First-principles data

Nb10Si6C (space group P-31m); r2SCAN; α_a (300 K) 4.6 ppm/°C; linear thermal expansion coefficient α_b at 300 K 4.6 ppm/°C; α_c(300 K) 9.6 ppm/°C
orthorhombic SrPdIn2 (space group Cmcm, No. 63); r2SCAN; α_a (300 K) 13.4 ppm/°C; linear thermal expansion coefficient α_b at 300 K 24.0 ppm/°C; α_c(300 K) 16.1 ppm/°C